Computed values

HfZrNi$_{10}$ [Pmmm, #47] by DFT (r2SCAN) => ω$_{p}$ 4.00 eV, rms band velocity at the Fermi level 3.05 ×10⁵ m/s, electrical resistivity times electron MFP 10.5 ×10⁻¹⁶ Ω m², ħω_p,min 3.72 eV, ω$_{p}$,max 4.43 eV, figure of merit ρλ along the optimal transport axis 8.21 ×10⁻¹⁶ Ω m²
La$_{8}$Co$_{3}$Ru [Cm, #8] by DFT (r2SCAN) => ω$_{p}$ 1.87 eV, rms band velocity at the Fermi level 2.36 ×10⁵ m/s, electrical resistivity times electron MFP 35.9 ×10⁻¹⁶ Ω m², ħω_p,min 1.63 eV, ω$_{p}$,max 1.99 eV, figure of merit ρλ along the optimal transport axis 31.7 ×10⁻¹⁶ Ω m²
Gd2YMg3AuGa2 [Amm2] by DFT (r2SCAN) => ω$_{p}$ 2.50 eV, rms band velocity at the Fermi level 3.83 ×10⁵ m/s, electrical resistivity times electron MFP 35.6 ×10⁻¹⁶ Ω m², ħω_p,min 1.48 eV, ω$_{p}$,max 3.68 eV, figure of merit ρλ along the optimal transport axis 17.6 ×10⁻¹⁶ Ω m²
RuO$_{2}$ (ruthenia) [P4$_{2}$/mnm, #136] by DFT (r2SCAN) => ω$_{p}$ 2.77 eV, rms band velocity at the Fermi level 2.85 ×10⁵ m/s, electrical resistivity times electron MFP 19.3 ×10⁻¹⁶ Ω m², ħω_p,min 2.71 eV, ω$_{p}$,max 2.91 eV, figure of merit ρλ along the optimal transport axis 17.2 ×10⁻¹⁶ Ω m² [measured: plasma energy 5.22 eV (Drude term of Drude-Lorentz fit, bulk)]
TbMgCo$_{4}$ [F$\bar{4}$3m, #216] by DFT (r2SCAN) => ω$_{p}$ 4.02 eV, rms band velocity at the Fermi level 2.84 ×10⁵ m/s, electrical resistivity times electron MFP 10.5 ×10⁻¹⁶ Ω m², spin polarization of the current 31 %
La$_{2}$AgSi$_{3}$ [Fmmm, #69] by DFT (r2SCAN) => ω$_{p}$ 2.32 eV, rms band velocity at the Fermi level 4.29 ×10⁵ m/s, electrical resistivity times electron MFP 41.5 ×10⁻¹⁶ Ω m², ħω_p,min 2.19 eV, ω$_{p}$,max 2.49 eV, figure of merit ρλ along the optimal transport axis 37.2 ×10⁻¹⁶ Ω m²
PaHCl2 [P63/mmc] by r2SCAN+rVV10 => ω$_{p}$ 0.30 eV, rms band velocity at the Fermi level 1.53 ×10⁵ m/s, electrical resistivity times electron MFP 928 ×10⁻¹⁶ Ω m², ħω_p,min 0.02 eV, ω$_{p}$,max 0.36 eV, figure of merit ρλ along the optimal transport axis 621 ×10⁻¹⁶ Ω m²
LaRuAl$_{4}$Ge$_{2}$ [P4/mmm, #123] by DFT (r2SCAN) => ω$_{p}$ 3.05 eV, rms band velocity at the Fermi level 4.97 ×10⁵ m/s, electrical resistivity times electron MFP 28.4 ×10⁻¹⁶ Ω m², ħω_p,min 2.27 eV, ω$_{p}$,max 3.37 eV, figure of merit ρλ along the optimal transport axis 23.9 ×10⁻¹⁶ Ω m²